Simulation summary

Sc2Ir (space group I4/mmm) was studied in DFT-HSE06, where its lowest zone-centre optic mode frequency (negative when imaginary) equals 146.3 cm-1.
Cd₃Ga₃Te₂SeI₃ (space group P31m, No. 157) was studied in r2SCAN+D3(BJ), where its lowest zone-centre optic mode frequency (negative when imaginary) equals 33.65 cm-1.
SbP₃O₉ (space group C222₁, No. 20) was studied in DFT-r2SCAN (remark: without LO-TO splitting), where its highest-frequency Γ mode without LO–TO splitting equals 1285 cm-1.
Within DFT-r2SCAN, La₂Co₃IrSi₄ (space group P4̄m2, No. 115) is found to have a mean atoms-in-molecules (AIM) charge on La of 1.53 e, a mean atoms-in-molecules (AIM) charge on Co of -0.43 e, a mean atoms-in-molecules (AIM) charge on Ir of -2.00 e and a mean atoms-in-molecules (AIM) charge on Si of 0.06 e.
RhPt₆Al (space group P4/mmm, No. 123) was studied in DFT-r2SCAN, where its imaginary part of the dielectric constant due to interband transitions at 3 eV equals 14 and its imaginary part of the dielectric constant due to interband transitions at 5 eV equals 5.3.
Within DFT-r2SCAN, La₂Cu₂Al (space group P4/mbm, No. 127) is found to have a CIELAB lightness L* of 78, a CIELAB a* of -1, a CIELAB yellow-blue coordinate b* of -1 and a CIELAB chroma C* of 1.
Within DFT-r2SCAN, RbNaMo₃O₁₀ (space group Pnma, No. 62) is found to have a ∂Eg/∂p of -6.2 meV/GPa, a calculated derivative of the band gap with respect to ln V of 0.19 eV, a calculated aV (lowest direct gap) of 0.38 eV and a modulus of hydrostatic compression of 31.3 GPa.
HfGa₂ (space group I4₁/amd, No. 141) was studied in DFT-r2SCAN, where its total magnetic moment per atom equals 0.00 μB/atom.
hillite Ca₂Zn(PO₄)₂·2H₂O was studied in r2SCAN shifted to the HSE06 gap, where its 589 nm refractive index along an indicatrix axis inclined at 26° to a equals 1.66, its n(589 nm) at 23° from c equals 1.67 and its n (λ = 589 nm, E at 36° to b) equals 1.69.
Within Boltzmann equation in r2SCAN+rVV10, BaSnS2 (space group P21/c) is found to have a r2SCAN BTE coherent share of κ_lat at room temperature of 8.22 %, a r2SCAN Boltzmann-transport lattice thermal conductivity anisotropy (highest/lowest direction) at room temperature of 2.29, a lowest directional κL at room temperature (r2SCAN, phonon BTE) of 0.81 W/m·K, an average relative linewidth ⟨Γ/ω⟩ at room temperature from the r2SCAN phonon Boltzmann equation of 2.33 % and an average κL at room temperature (BTE, r2SCAN) of 1.32 W/m·K.
Within DFT-r2SCAN, Cu₆AlGe (space group Pmm2, No. 25) is found to have a bare intraband plasma frequency ħω_p of 7.31 eV, a minimum principal-axis bare plasma energy ħω_p,min of 6.61 eV, a lowest volume plasmon energy Ep of 16.89 eV, a quasi-static Q_LSPR (−ε1/ε2) at 633 nm of 1.1, a solar-weighted absorptance of an optically thick sample of 26 % and a luminous transmittance of a 10 nm thick film of 38 %.
Holes in Zn4Te3Se (space group P-43m) was studied in HSE06 + SOC, where its maximum S²σ/τ at 900 K for abs(S) ≥ 100 μV/K equals 33 ×10¹⁰ W/(m K² s).
SrBi₅O₉ (space group P1, No. 1) was studied in r2SCAN+rVV10, where its total magnetic moment per atom equals 0.00 μB/atom.
TiMoZn₄ (space group F4̄3m, No. 216) was studied in DFT-r2SCAN (remark: metallic, and in good metals electrons carry most of the heat), where its κe (Wiedemann–Franz, 300 K) equals 16 W/m·K, its B/G ratio equals 1.70, its longitudinal elastic wave velocity (vl) equals 5.84 km/s, its transverse wave speed cT equals 3.35 km/s, its average sound velocity equals 3.72 km/s, its Debye temperature θD equals 460 K and its minimum lattice thermal conductivity equals 1.2 W/m·K.
Hole transport in scheelite-type zirconium germanate was studied in HSE06 + SOC, where its thermopower at 600 K for a doping level of 1e+18 cm⁻³ equals 836 μV K⁻¹, its thermopower at 600 K for a doping level of 1e+19 cm⁻³ equals 638 μV K⁻¹, its thermopower at 600 K for a doping level of 1e+20 cm⁻³ equals 440 μV K⁻¹ and its thermopower at 600 K for a doping level of 1e+21 cm⁻³ equals 245 μV K⁻¹.
Hole transport in GaTeCl (space group Pnnm, No. 58) was studied in HSE06 + SOC, where its maximum power factor per unit relaxation time (PF/τ) at room temperature equals 3.9 ×10¹⁰ W/(m K² s), its maximum power factor per unit relaxation time (PF/τ) at 600 K equals 10 ×10¹⁰ W/(m K² s) and its maximum power factor per unit relaxation time (PF/τ) at 900 K equals 18 ×10¹⁰ W/(m K² s).
Within DD-RSH-CAM with spin-orbit coupling, Li₂BaPbO₄ (space group I4̄2m, No. 121) is found to have a calculated VBM–CBM gap of 4.48 eV.
Within PBEsol+DMFT, Sc₆Co₃As₂P (space group C2, No. 5) is found to have a max. long-lived d moment (PM state) of 0.288 μB, a highest instantaneous on-site magnetic moment of the d electrons of 1.443 μB and an effective mass enhancement of 1.316.
Sr₂Y₂Sn₂S (space group I4/mmm, No. 139) was studied in DFT-r2SCAN, where its real part of the dielectric function at 633 nm equals 4.6 and its ε″(633 nm) equals 14.
CaAg₂RuF₈ (space group P2/m, No. 10) was studied in r2SCAN and HSE06 (remark: has imaginary modes), where its ε∞ equals 2.81, its index of refraction equals 1.68, its linear birefringence equals 0.173, its reflectance in the transparent region below the gap equals 0.064, its electronic polarizability volume equals 15.6 Å³ per formula unit and its largest ωLO among the polar modes equals 660 cm-1.
amorphous Al₀.₇₅Si₀.₂₅O₀.₆₅N₀.₆₅ was studied in r2SCAN+rVV10 (remark: a learned potential made the glass), where its Cahill-Pohl minimum thermal conductivity at room temperature equals 1.5 W/m·K, its Cahill-Pohl minimum thermal conductivity at high temperature equals 2.1 W/m·K, its longitudinal sound velocity equals 8.87 km/s and its transverse sound velocity vt equals 4.99 km/s.
Experiment gives YVO4 (I41/amd) a Young's modulus of 133 GPa. zircon-type yttrium orthovanadate was studied in DFT-r2SCAN, where its elastic shear modulus equals 53 GPa and its elastic modulus (E) equals 141 GPa.
Experimentally, Ge3N4 (Fd-3m) has a = 8.213 Å (γ, spinel). Within rev-vdW-DF2, γ-germanium(IV) nitride (space group Fd3̄m, No. 227) is found to have an a of 8.277 Å.
Within DFT-r2SCAN, ZrMoSi (space group Pnma, No. 62) is found to have an average DOS within approximately ±0.4 eV of the Fermi level of 0.435 states/eV per atom.
BiAlO3 (space group P21/c) was studied in DFT-HSE06, where its calculated minimum direct band gap equals 4.43 eV, its calculated Eg^SOC equals 3.90 eV and its calculated Eg^dir (with SOC) equals 4.18 eV.
Within DFT-r2SCAN, Ta₃V₆MnSi₂ (space group P3m1, No. 156) is found to have an elastic shear modulus of 75 GPa and an elastic modulus (E) of 197 GPa.
CaZrRuO6 (space group P-31c) (at 300 K) was studied in DFT-r2SCAN, where its κL equals 2.8 W/m·K, its kL (no isotope scattering) equals 2.8 W/m·K, its lattice thermal conductivity κL for 100 nm grains equals 2.0 W/m·K, its lattice thermal diffusivity equals 1.1 mm²/s, its CV equals 2.45 MJ/(m³ K) and its heat-capacity-weighted anharmonic phonon linewidth as a percentage of frequency equals 4.3.
Within DFT-r2SCAN, La₂Ni₃ (space group Cmcm, No. 63) is found to have a La-5d N(EF) per eV per La atom of 0.71, a La-4f N(EF) per eV per La atom of 0.063 and a Ni-3d N(EF) per eV per Ni atom of 0.59.
Within r2SCAN+rVV10, Hf2CO (space group P4/mmm) is found to have an atomic volume of 11.8 Å³/atom.
amorphous Hf63Ta19Y12Si6 oxide was studied in r2SCAN with HSE06's shift (remark: a learned potential made the glass), where its calculated optical band gap (Tauc) equals 5.193 eV and its refractive index at 633 nm equals 2.064.
IrPd₂Pt₃ (space group C2/m, No. 12) was studied in DFT-r2SCAN, where its shortest Ir–Pt bond length equals 2.74 Å, its closest Pd–Pd contact distance equals 2.74 Å and its shortest Pd–Pt bond length equals 2.75 Å.
Within r2SCAN+rVV10, amorphous Al₀.₆₅Si₀.₃₅O₀.₆₇N₀.₆₇ (remark: a learned potential made the glass) is found to have a density of 3.02 g cm⁻³.